Simulation summary

Calculations on the sodium nickel oxide NaNi2O4 (R-3m) with r2SCAN meta-GGA yield a total magnetic moment of 0.00 μB/formula unit.
Calculations on the cesium copper fluoride CsCuF3 (P4/mbm) with GGA-PBEsol yield a net moment per formula unit of 0.20 μB.